Simulation summary

crystal	symmetry	case	method	lattice thermal conductivity along c at 300 K by the Boltzmann equation in HSE06 [W/(m K)]
tetragonal YOCl	P4/nmm	temperature: 300	HSE	1.26